DFT-PBEsol predicts that Pt6Mn5Fe [C2/m] (remark: not the ground state) has a volume of the unit cell (Z = 2) of 341.6 Å³ and a volume per atom of 14.23 Å³. DFT-r2SCAN gives LaNaOSe [P4/nmm] a volume of the conventional unit cell of 170.2 Å³ and a number of atoms in the cell of 8. DFT-r2SCAN predicts that UCo2Ge2 [I4/mmm] has a conventional cell volume (Z = 2) of 160.2 Å³ and a volume per atom of 16.02 Å³. DFT-r2SCAN predicts that HfGe [Cmcm] has a unit cell volume of 144.5 Å³ and a number of atoms in the cell of 8. PET-OMat-S (machine-learned potential) predicts that NpGa3 [P4/mmm] (remark: not the ground state) has a cell volume (Z = 1) of 77.94 Å³ and a volume per atom of 19.49 Å³. r2SCAN+rVV10 predicts that BaPtSn3 [I4mm] has a cell volume V of 267.1 Å³, a number of formula units Z of 2 and a volume per atom of 26.71 Å³. DFT-HSE06 predicts that Al8N5P3 [P3m1] has a unit cell volume of 218.0 Å³ and a number of atoms in the cell of 16. r2SCAN+rVV10 predicts that PtTeSe [R3m] has a unit cell volume (hexagonal axes, 9 atoms) of 223.0 Å³.